Computed values

Compound & Symmetry & Method & Result \\
\hline
Cd2SSe & P1 & PBEsol & cell volume V 211.8 Å³; number of formula units Z 2 \\
ZrO2 & Imma & PBE & cell volume V (24 atoms) 576.0 Å³ \\